Calculated properties

Q: What does r²SCAN+rVV10 give for C₁₂H₁₄O₄Zn [Cc]?
A: The shear modulus is 11.1 GPa, the Young's modulus is 28.5 GPa, the Poisson ratio is 0.28, the density is 1.84 g/cm³, the hydrostatic bulk modulus is 17.4 GPa and the universal anisotropy index is 2.5.